Calculated properties

r2SCAN+rVV10, harmonic, at constant volume gives LiTlO (P3m1, no. 156) a constant-volume heat capacity at 298 K (r2SCAN, harmonic approximation) of 65.1 J/(mol K).